r²SCAN gives trigonal Zn$_{4}$Au$_{3}$Rh$_{2}$ (P-3m1) an unscreened Drude ħω_p of 5.75 eV, a lowest bare plasma energy over all polarisations of 4.29 eV, a Q$_{LSP}$ (−ε′/ε″) at 633 nm of 0.54, a solar absorptance α$_{s}$ (opaque) of 38 %, a luminous transmittance of a 10 nm thick film of 36 % and a hyperbolic bandwidth of 0.00 eV.
r²SCAN predicts that orthorhombic Sn$_{2}$AuSr (Cmcm) has a B$_{0}$ of 54 GPa.
r²SCAN+rVV10 gives orthorhombic RhRu$_{3}$ (Pmm2) a calculated bandgap of 0.00 eV.
LDA gives orthorhombic SnCdK$_{2}$ (Cmcm) an arithmetic mean of the Voigt and Reuss shear moduli of 10.69 GPa, an isotropic Young's modulus in the Voigt–Reuss–Hill (VRH) scheme of 27.10 GPa, a Voigt-Reuss-Hill Poisson ratio ν$_{VRH}$ of 0.268, a polycrystalline longitudinal sound velocity of 2.977 km s⁻¹, a v$_{t}$ (polycrystal) of 1.677 km s⁻¹ and a Debye temperature (elastic) of 171.8 K.